Tl2Se3 (C2/c)
functional: r2SCAN+rVV10
6s orbital population per Tl atom (occupied states): 1.8
Tl 6s-band center vs. VBM (occupied states): -4.69 eV
6p orbital population per Tl atom (occupied states): 1.1
4p orbital population per Se atom (occupied states): 4.2
Se 4p-band center vs. VBM (occupied states): -2.59 eV

LaNiCuGa (R3m), +1.5% uniaxial strain along [1-100]
functional: MACE-MPA-0 (machine-learned potential)
remark: without LO-TO splitting
maximum zone-center phonon frequency (no LO-TO splitting): 201 cm-1

tetragonal AgCuGa2Se4 (I-4), p-type conduction
functional: HSE06+SOC
300 K Seebeck coefficient when doped to 1e+18 carriers per cubic centimeter: 463 μV K⁻¹
300 K Seebeck coefficient when doped to 1e+19 carriers per cubic centimeter: 276 μV K⁻¹
300 K Seebeck coefficient when doped to 1e+20 carriers per cubic centimeter: 135 μV K⁻¹
300 K Seebeck coefficient when doped to 1e+21 carriers per cubic centimeter: 57 μV K⁻¹

tetragonal Ca3PIBr2 (P4/mmm), on the lattice of Ca3AsIBr2
functional: LDA
calculated E_gap: 1.33 eV

monoclinic La2GeS5 (P21/c), at 600 K
functional: r2SCAN
median MFP of heat-carrying phonons: 18 nm
thermal-conductivity-weighted median phonon group velocity: 2.4 km/s
κ-weighted median phonon relaxation time: 5.8 ps

melt-quenched amorphous Ga2O3-GeO2-WO3 (35.1 mol% Ga2O3 and 27 mol% WO3, balance GeO2)
functional: r2SCAN+rVV10
remark: a learned potential made the glass; the cells have voids
mass density (ρ): 4.88 g/cm3

monoclinic MgZnS2 (Cm)
functional: r2SCAN
Froehlich coupling parameter of the electron polaron: 0.745
polaron binding energy E_pol (electron): 35 meV
m*_pol (electron): 0.28 mₑ
α_h: 1.74
hole-polaron binding energy E_b: 83 meV
hole effective mass including the polaron correction: 2.2 mₑ

tetragonal RhCu2Zn (I-4m2)
functional: r2SCAN
imaginary part of the interband dielectric function at 0.5 eV: 24
imaginary part of the interband dielectric function at 0.75 eV: 21
imaginary part of the interband dielectric function at 1 eV: 27
imaginary part of the interband dielectric function at 1.25 eV: 23
imaginary part of the interband dielectric function at 1.5 eV: 22
imaginary part of the interband dielectric function at 2 eV: 18

rhombohedral TlRhF6 (R-3)
functional: r2SCAN+SOC
calculated E_gap: 1.38 eV

PdSnF6 (R-3), +1.5% biaxial strain in the (0001) plane, other dimensions held
functional: vdW-DF-cx
calculated E_gap: 0.00 eV

hexagonal Zr5Sn3S (P63/mcm)
functional: r2SCAN
ħω_p: 2.43 eV
v_F,rms: 3.46 ×10⁵ m/s
λ × ρ_0: 32.1 ×10⁻¹⁶ Ω m²
lowest plasma frequency ω_p: 2.02 eV
largest intraband plasma frequency: 3.10 eV
ρλ product along the best axis: 20.6 ×10⁻¹⁶ Ω m²

cubic MoFeSb (F-43m)
functional: r2SCAN
modulus of the Mo atomic spin moment with SO coupling: 0.66 μ_B
spin contribution to the total magnetic moment with SOC: 0.93 μB per formula unit

Fm-3m Ni(111) on P3121 AlPO4(0001)
functional: r2SCAN+rVV10
shortest interfacial contact distance: 1.97 Å
interfacial dipole energy: -1.18 eV

CoPt7 (Fm-3m), -2% biaxial strain in the (001) plane
functional: r2SCAN
V/N: 14.7 Å³ per atom

C14H12MnN6O6 (P21/c)
functional: r2SCAN+rVV10
conduction-band effective mass: 4.50 mₑ

tetragonal Ti3MoCu2 (P4/mmm), (101) surface plane, 11.8 Å film
functional: r2SCAN+SOC
calculated E_gap: 0.00 eV

hexagonal BaMg3Zn2 (P6/mmm)
functional: r2SCAN
DOS at the Fermi level: 0.48 per eV per atom

Cd0.3125Hg0.6875Te/Mg0.375Cd0.625Te heterojunction grown on CdTe(001)
functional: HSE06+SOC
barrier height for electrons going from Cd0.3125Hg0.6875Te to Mg0.375Cd0.625Te: 1.16 eV
barrier height for holes going from Cd0.3125Hg0.6875Te to Mg0.375Cd0.625Te: 0.564 eV
calculated E_g(Cd0.3125Hg0.6875Te): 0.105 eV
calculated E_g(Mg0.375Cd0.625Te): 1.83 eV

orthorhombic Nd2Zn5Sn (Cmcm)
functional: r2SCAN
rigidity modulus: 49.8 GPa
Young's modulus E: 123 GPa
Poisson ratio (ν): 0.23
calculated density: 7.41 g/cm3
bulk modulus −V(∂P/∂V): 76.8 GPa
elastic anisotropy (universal index): 0.21

monoclinic In(TeO3)Cl (P21/c), free carriers (electrons)
functional: r2SCAN+SOC
600 K Seebeck coefficient when doped to 1e+18 carriers per cubic centimeter: -690 μV K⁻¹
600 K Seebeck coefficient when doped to 1e+19 carriers per cubic centimeter: -492 μV K⁻¹
600 K Seebeck coefficient when doped to 1e+20 carriers per cubic centimeter: -300 μV K⁻¹
600 K Seebeck coefficient when doped to 1e+21 carriers per cubic centimeter: -135 μV K⁻¹

trigonal LaGaN2 (P3121)
functional: MACE-MPA-0 (machine-learned potential)
enthalpy of formation: -0.93 eV per atom

monoclinic In5P2AsNSb (Cm)
functional: PET-OMat-S (machine-learned potential)
Hill shear modulus: 25.72 GPa
polycrystalline Young's modulus (Hill): 66.74 GPa
highest phonon frequency at q = 0 for the cell used in the calculation: 454.4 cm-1
E_mix (ref. In5P2As2Sb and In5P2N2Sb, both Cm): 18.89 meV/atom
Voigt-Reuss-Hill Poisson ratio ν_VRH: 0.297
theoretical Vickers hardness (H_v, empirical model): 3.883 GPa

orthorhombic Y2Cu3Ga (Imm2)
functional: r2SCAN
V/N: 19.2 Å³ per atom

orthorhombic Ir3Ga (Imm2)
functional: r2SCAN
ħω_p: 5.14 eV
v_F,rms: 4.24 ×10⁵ m/s
λ × ρ_0: 9.23 ×10⁻¹⁶ Ω m²
lowest plasma frequency ω_p: 3.22 eV
largest intraband plasma frequency: 6.63 eV
ρλ product along the best axis: 6.16 ×10⁻¹⁶ Ω m²